r2SCAN run on Sc5MgZn4 (#123) finished: conventional cell volume (10 atoms) = 194.6 Å³
SevenNet-0 (machine-learned potential) run on Si (#96) finished: conventional cell volume (12 atoms) = 221.8 Å³
HSE06+D3 run on GeSbS (#52) finished: conventional cell volume = 632.4 Å³, number of atoms in the cell = 24, volume per atom = 26.35 Å³
r2SCAN+D3(BJ)+SOC run on Mo2Si (#140) finished: conventional cell volume = 170.9 Å³, number of formula units Z = 4
r2SCAN+rVV10 run on SnPt4SSe9 (P3m1) finished: conventional cell volume (15 atoms) = 330.1 Å³, volume per atom = 22.00 Å³
LDA run on BaMg2P2O8 (#147) finished: conventional cell volume (13 atoms) = 193.1 Å³
HSE06 run on SnPb3Te4 (#221) finished: conventional cell volume = 272.0 Å³, number of atoms in the cell = 8, volume per atom = 34.00 Å³
r2SCAN run on CsPd2Hg (#166) finished: conventional cell volume (hexagonal axes, Z = 3) = 359.2 Å³
r2SCAN+rVV10 run on ThIrPb (P-62m) finished: conventional cell volume (Z = 3) = 209.4 Å³
r2SCAN run on Na3VO4 (#121) finished: conventional cell volume (Z = 2) = 234.2 Å³
r2SCAN run on Zr6ON (#148) finished: conventional cell volume (hexagonal axes, 24 atoms) = 435.1 Å³
GFN1-xTB (tight binding) run on InGa3N4 (#160) finished: conventional cell volume (hexagonal axes) = 332.9 Å³, number of formula units Z = 3
r2SCAN run on Na3PrO3 (#194) finished: conventional cell volume (14 atoms) = 233.2 Å³, volume per atom = 16.66 Å³
PBEsol run on Ag2CuAl2 (I4/mmm) finished: conventional cell volume = 152.6 Å³, number of atoms in the cell = 10
r2SCAN+rVV10 run on Rh2CuSn2 (#51) finished: conventional cell volume = 170.0 Å³, number of formula units Z = 2
LDA run on hexagonal close-packed Pb finished: conventional cell volume = 57.73 Å³, number of atoms in the cell = 2
LDA run on SeOCl2 (#29) finished: conventional cell volume (Z = 4) = 307.5 Å³
PET-OMat-S (machine-learned potential) run on Ta5Fe (#123) finished: conventional cell volume (6 atoms) = 102.0 Å³
r2SCAN+D3(BJ) run on Ca2CdBr6 (#12) finished: conventional cell volume = 561.3 Å³, number of formula units Z = 2
HSE06 run on Pb2Zn4S5Se (R3m) finished: conventional cell volume (hexagonal axes) = 892.6 Å³, number of atoms in the cell = 36
RPBE run on fluorite CaF2 finished: conventional cell volume (Z = 4) = 177.7 Å³
r2SCAN run on BaCa2Au4 (#2) finished: conventional cell volume (14 atoms) = 363.0 Å³
PBE run on CaMgZr2P4 (#123) finished: conventional cell volume (8 atoms) = 157.8 Å³
LDA run on KLiNb2O6 (#146) finished: conventional cell volume (hexagonal axes, 30 atoms) = 354.9 Å³, volume per atom = 11.83 Å³
r2SCAN run on Zn6As3BrCl2 (P31m) finished: conventional cell volume = 296.3 Å³, number of atoms in the cell = 12
MACE-MPA-0 (machine-learned potential) run on Rb2AgNbO4 (#82) finished: conventional cell volume (16 atoms) = 336.8 Å³, volume per atom = 21.05 Å³
AM05 run on CsKPdBr4 (#119) finished: conventional cell volume = 565.8 Å³, number of atoms in the cell = 14, volume per atom = 40.42 Å³
PBE+U run on ZrMn9O15 (#8) finished: conventional cell volume = 553.5 Å³, number of atoms in the cell = 50
r2SCAN run on RbCoO6I (#149) finished: conventional cell volume = 138.0 Å³, number of formula units Z = 1
HISS run on Cd2Zn3SSe4 (#160) finished: conventional cell volume (hexagonal axes) = 727.9 Å³, number of atoms in the cell = 30
optPBE-vdW run on CuAlO2 (C2/m) finished: conventional cell volume = 82.49 Å³, number of atoms in the cell = 8
r2SCAN+rVV10 run on AlIrCl6 (#13) finished: conventional cell volume = 352.8 Å³, number of formula units Z = 2, volume per atom = 22.05 Å³